{"compound": "ordered Zn₀.₅Cd₀.₅Se", "space_group": "P4̄m2, #115", "method": "r²SCAN", "average lattice thermal conductivity at 300 K [W/m·K]": 7.258, "basal-plane (⊥ c) lattice thermal conductivity at T = 300 K [W/m·K]": 7.503, "c-axis component of the lattice thermal conductivity tensor at 300 K [W/m·K]": 6.770, "Tr(κ_L)/3 at 300 K with zero isotopic mass variance [W/m·K]": 7.440}
{"compound": "K₂PbSnI₂Cl₄", "space_group": "P2₁/c, #14", "system": "(100) surface", "method": "r2SCAN+rVV10", "γ_surf [J/m²]": 0.21}
{"compound": "amorphous Al87La13 oxide", "method": "r2SCAN+rVV10", "remark": "a learned potential made the glass; this method failed its lab check; its conductivities tend to be low", "κ_AF at 100 K [W/m·K]": 0.467, "κ_AF at 150 K [W/m·K]": 0.732, "κ_AF at 200 K [W/m·K]": 0.935, "κ_AF at 250 K [W/m·K]": 1.09, "κ_AF at 400 K [W/m·K]": 1.34, "κ_AF at 500 K [W/m·K]": 1.42}
{"compound": "CS₁₄", "space_group": "R3̄m, #166", "system": "6 GPa", "method": "SevenNet-0+D3(BJ) (machine-learned potential)", "lowest optical-branch frequency at the BZ center (negative for an imaginary mode) [cm⁻¹]": 16.30}
{"compound": "LaZn₂Sb₂", "space_group": "Cmcm, #63", "method": "r²SCAN", "ε_2 at 0.5 eV excluding the intraband (Drude) term": 42, "ε_2 at 0.75 eV excluding the intraband (Drude) term": 32, "ε_2 at 1 eV excluding the intraband (Drude) term": 21, "ε_2 at 1.25 eV excluding the intraband (Drude) term": 17, "ε_2 at 1.5 eV excluding the intraband (Drude) term": 18, "ε_2 at 2 eV excluding the intraband (Drude) term": 26}
{"compound": "BaPd₄SbAs₂", "space_group": "P4/mmm, #123", "method": "r²SCAN", "zz component of the Ba electric-field-gradient tensor in its principal axis system [×10²¹ V/m²]": -1.44, "electric field gradient asymmetry η at the barium nucleus": 0.00, "Ba quadrupolar coupling constant C_Q (absolute value) [MHz]": 8.19, "highest-frequency Ba NQR line [MHz]": 4.10, "zz component of the Sb electric-field-gradient tensor in its principal axis system [×10²¹ V/m²]": 5.09, "electric field gradient asymmetry η at the antimony nucleus": 0.00}
{"compound": "Pd₅HgP", "space_group": "P4/mmm, #123", "method": "r²SCAN", "mean atomic volume [A^3/atom]": 15.7}
{"compound": "Hf₂Pd₄In₃", "space_group": "P3̄m1, #164", "method": "r²SCAN", "mean Hf Bader volume [Å3]": 14.2, "mean Pd Bader volume [Å3]": 19.9, "mean In Bader volume [Å3]": 18.5}
{"compound": "CrSnTaO6", "space_group": "P-31c", "method": "r2SCAN+U", "magnitude of m_s(Cr) with SOC [μB]": 2.50}
{"compound": "Ba₃Tm₂O₅Cl₂", "space_group": "I4/mmm, #139", "method": "r²SCAN", "remark": "has imaginary modes; without LO-TO splitting", "highest-frequency Γ mode without LO–TO splitting [cm⁻¹]": 707}
{"compound": "Pb₂ZnO₂Cl₂", "space_group": "C2/m, #12", "system": "2D sheet, 2-layer slab", "method": "rev-vdW-DF2", "VBM depth below vacuum [eV]": 5.84}
{"compound": "SrAgGa2Ge", "space_group": "Imm2", "method": "r²SCAN", "remark": "metallic, and in good metals electrons carry most of the heat", "Pugh ratio (K/G)": 1.93, "longitudinal sound velocity [km/s]": 4.03, "shear sound velocity [km/s]": 2.23, "average sound speed v_avg [km/s]": 2.48, "Debye temperature θ_D [K]": 267, "minimum lattice thermal conductivity κ_min [W/m·K]": 0.62}